Simulation summary

crystal  symmetry  system  functional  remark  result  measured
Sr2Pd6InGe  C2/m, No. 12  -  r2SCAN  -  number of electrons in occupied 4d states per Pd atom 9.5; occupied Pd 4d band center relative to the Fermi level -2.80 eV; number of electrons in occupied 5s states per In atom 1.3; occupied In 5s band center relative to the Fermi level -6.06 eV; number of electrons in occupied 5p states per In atom 2.3; occupied In 5p band center relative to the Fermi level -2.50 eV  -
rock-salt YN  Fm-3m  +0.75% uniaxial strain along [001]  QSGW  -  calculated band-gap energy 1.37 eV  unstrained YN (Fm-3m): band gap 1.5 eV
amorphous SiO2/largely crystalline HfO2 with an oxide layer of 50% Ga and 50% Tc  -  -  r2SCAN with HSE06's opening  a learned potential made the glass  calculated slab band gap 2.083 eV  -
SrNb2O3(PO4)2  R-3m  -  r2SCAN  -  me* 1.00 m_e  -
AuSeCl7  P2_1/c, No. 14  -  r2SCAN+rVV10  -  ΔE_hull 0.0 meV atom⁻¹; atomization energy per atom 2.25 eV atom⁻¹; ρ_calc 3.64 g/cc; formation energy with SOC -0.513 eV atom⁻¹  -
CaPd2Ga3  P6/mmm, No. 191  neutral interstitial Ca, 36 atoms per supercell, pure elements as reference  HSE06  doubtful: it includes the strain energy of another functional's geometry  defect formation energy 2.02 eV  -
C10H10O6  P-1, No. 2  -  r2SCAN and r2SCAN+rVV10  -  static εr 3.4  -
β-Si3N4  -  complex formed by a N vacancy and interstitial H  r2SCAN  -  Eb (positive if bound) for V_N^{+} + H_i^{+} -> (V_N–H_i)^{2+} 0.26 eV; Eb (positive if bound) for V_N^{-} + H_i^{-} -> (V_N–H_i)^{2-} 1.21 eV; Eb (positive if bound) for V_N^{2-} + H_i^{-} -> (V_N–H_i)^{3-} 0.59 eV  -
HfWN2  P6_3/mmc, No. 194  -  r2SCAN  -  ρ_calc 14.96 g/cc; energy relative to competing phases 468 meV atom⁻¹; atomization energy per atom 6.81 eV atom⁻¹; Fermi-level density of states 0.18 per eV per atom  -
Y4Hf3O12  P-1, No. 2  Y-site Zr, 2i Wyckoff site with reduced coordinates (0.11, 0.13, 0.4)  r2SCAN with HSE06 band edges  further charges may be stable  no. of unpaired e⁻ (charge +1) 0.00; no. of unpaired e⁻ (charge 0) 1  -
Ti5Si3(10-11)/Si(001) interface with Sb substituted for Si  -  sheet concentration of 1.69×10¹⁴ atoms/cm²  r2SCAN  the contact is strongly strained; an idealized interface; this method failed its lab check  segregation energy from bulk Si -0.64 eV; impurity segregation energy (interface minus bulk Ti5Si3) -0.47 eV; ΔE for impurity transfer (bulk Si → bulk Ti5Si3) -0.17 eV  -
Nb/BAs(001)  -  -  r2SCAN with HSE06 band edges  this method failed a lab check: a barrier's change between two contacts on one III–V crystal; this method failed a lab check: a barrier's change between two nitrides or other such compounds on Si or Ge  electron Schottky barrier 0.811 eV; hole Schottky barrier 0.949 eV  -
LuMg2La  Fm-3m  -  PBEsol  -  ρ_calc 5.508 g/cc; average nearest-neighbor distance 3.286 Å; unit-cell parameter a 7.589 Å; average of the 8 shortest interatomic distances from the Lu site 3.286 Å  -
Ti3WN6  Pm, No. 6  -  r2SCAN  -  atomic volume 10.2 A^3/atom  -
Sc4MgAgGa2  R-3m  -  r2SCAN  -  reflectivity at 450 nm 49 %; reflectivity at 550 nm 51 %; reflectivity at 633 nm 54 %; reflectivity at 650 nm 55 %  -
tetragonal LiBO2  -  B vacancy  HSE06  -  (3+/2+) defect level above the top of the valence band 0.98 eV; (3+/2+) defect level below the bottom of the conduction band 8.23 eV; (2+/+) defect level above the top of the valence band 1.40 eV; (2+/+) defect level below the bottom of the conduction band 7.82 eV  -